Ba2PdH4 (Pnma) / r2SCAN+SOC / intrinsic carrier concentration at 900 K 5.7e+15 cm^-3
Cu3AsSe2S2 (C2, #5) / HSE06+SOC / intrinsic carrier concentration at room temperature 1.5e+17 cm^-3 / intrinsic carrier concentration at 600 K 4.9e+18 cm^-3 / intrinsic carrier concentration at 900 K 2.3e+19 cm^-3
HgCd2SeS2 (Cmc21) / r2SCAN+SOC (remark: The undoped crystal's own electrons and holes change the coefficient by 10 μV/K or more up to 10¹⁸ per cm³ at 900 K, and the second set's often at heavier doping and lower temperature too. Those values hang on the gap, and on giving electrons and holes the same relaxation time. r2SCAN usually makes a gap too narrow. HSE06 gives these bands a gap of 1.34 eV) / intrinsic carrier concentration at 600 K 5.7e+15 cm^-3 / intrinsic carrier concentration at 900 K 1.7e+17 cm^-3
ScRhSi2 (Pnma, #62) / r2SCAN+SOC (remark: The undoped crystal's own electrons and holes change the coefficient by 10 μV/K or more up to 10²¹ per cm³ at 300 K, up to 10²¹ at 600 K and up to 10²¹ at 900 K, and the second set's often at heavier doping and lower temperature too. Those values hang on the overlap, and on giving electrons and holes the same relaxation time. HSE06 gives these bands no gap) / intrinsic carrier concentration at room temperature 8.4e+20 cm^-3 / intrinsic carrier concentration at 600 K 8.8e+20 cm^-3 / intrinsic carrier concentration at 900 K 9.8e+20 cm^-3
Al2CS (P-4m2, #115) / HSE06+SOC / intrinsic carrier concentration at 600 K 2.6e+14 cm^-3 / intrinsic carrier concentration at 900 K 2.9e+16 cm^-3
Ge2Se3S (Cm, #8) / r2SCAN+SOC / intrinsic carrier concentration at 900 K 2.8e+16 cm^-3
AgPt2S4 (P2/m, #10) / r2SCAN+SOC (remark: The undoped crystal's own electrons and holes change the coefficient by 10 μV/K or more up to 10¹⁸ per cm³ at 600 K and up to 10¹⁹ at 900 K, and the second set's often at heavier doping and lower temperature too. Those values, of which some even have their sign reversed, hang on the gap, and on giving electrons and holes the same relaxation time. r2SCAN usually makes a gap too narrow. HSE06 gives these bands a gap of 1.12 eV) / intrinsic carrier concentration at room temperature 1.5e+15 cm^-3 / intrinsic carrier concentration at 600 K 5.2e+17 cm^-3 / intrinsic carrier concentration at 900 K 5.7e+18 cm^-3
Sr2MgSb2 (Cmc21, #36) / HSE06+SOC / intrinsic carrier concentration at 600 K 3.5e+14 cm^-3 / intrinsic carrier concentration at 900 K 3.1e+16 cm^-3
HgCd2S3 (Cc, #9) / HSE06+SOC / intrinsic carrier concentration at 900 K 3e+15 cm^-3
Ca2MgSbN (P4/mmm, #123) / r2SCAN+SOC (remark: The undoped crystal's own electrons and holes change the coefficient by 10 μV/K or more up to 10¹⁹ per cm³ at 300 K, up to 10¹⁹ at 600 K and up to 10²⁰ at 900 K, and the second set's often at heavier doping and lower temperature too. Those values hang on the gap, and on giving electrons and holes the same relaxation time. r2SCAN usually makes a gap too narrow. HSE06 gives these bands a gap of 0.05 eV) / intrinsic carrier concentration at room temperature 2.3e+18 cm^-3 / intrinsic carrier concentration at 600 K 1e+19 cm^-3 / intrinsic carrier concentration at 900 K 2.2e+19 cm^-3
Ba2YInTe5 (Cmc21, #36) / HSE06+SOC / intrinsic carrier concentration at 600 K 4.3e+14 cm^-3 / intrinsic carrier concentration at 900 K 3.8e+16 cm^-3
Sr2Bi2O2Se3 (C2/m, #12) / r2SCAN+SOC (remark: The undoped crystal's own electrons and holes change the coefficient by 10 μV/K or more up to 10¹⁸ per cm³ at 900 K, and the second set's often at heavier doping and lower temperature too. Those values hang on the gap, and on giving electrons and holes the same relaxation time. r2SCAN usually makes a gap too narrow. HSE06 gives these bands a gap of 1.24 eV) / intrinsic carrier concentration at 600 K 3.7e+15 cm^-3 / intrinsic carrier concentration at 900 K 2.1e+17 cm^-3
Cu2TiTe3 (C2/m, #12) / r2SCAN+SOC (remark: The undoped crystal's own electrons and holes change the coefficient by 10 μV/K or more up to 10²⁰ per cm³ at 300 K, up to 10²⁰ at 600 K and up to 10²⁰ at 900 K, and the second set's often at heavier doping and lower temperature too. Those values hang on the overlap, and on giving electrons and holes the same relaxation time. r2SCAN can close a real gap) / intrinsic carrier concentration at room temperature 2.9e+19 cm^-3 / intrinsic carrier concentration at 600 K 8.5e+19 cm^-3 / intrinsic carrier concentration at 900 K 1.7e+20 cm^-3
WMo2Te6 (P3m1, #156) / r2SCAN+SOC (remark: The undoped crystal's own electrons and holes change the coefficient by 10 μV/K or more up to 10¹⁸ per cm³ at 600 K and up to 10¹⁹ at 900 K, and the second set's often at heavier doping and lower temperature too. Those values hang on the gap, and on giving electrons and holes the same relaxation time. r2SCAN usually makes a gap too narrow. HSE06 gives these bands a gap of 0.87 eV) / intrinsic carrier concentration at 600 K 1.4e+17 cm^-3 / intrinsic carrier concentration at 900 K 2.6e+18 cm^-3
K2NaGaP2 (Ibam, #72) / r2SCAN+SOC / intrinsic carrier concentration at 900 K 5.2e+15 cm^-3
Mg3Nb6O11 (P-3m1, #164) / r2SCAN+SOC (remark: The undoped crystal's own electrons and holes change the coefficient by 10 μV/K or more up to 10¹⁹ per cm³ at 600 K and up to 10²⁰ at 900 K, and the second set's often at heavier doping and lower temperature too. Those values, of which some even have their sign reversed, hang on the gap, and on giving electrons and holes the same relaxation time. r2SCAN usually makes a gap too narrow. HSE06 gives these bands a gap of 1.20 eV) / intrinsic carrier concentration at room temperature 1e+16 cm^-3 / intrinsic carrier concentration at 600 K 3.6e+18 cm^-3 / intrinsic carrier concentration at 900 K 3.4e+19 cm^-3